Calculated properties

When LiScZnP2 (space group P3m1) is calculated with r²SCAN, the unit cell volume (5 atoms) is 83.95 Å³ and the volume per atom is 16.79 Å³.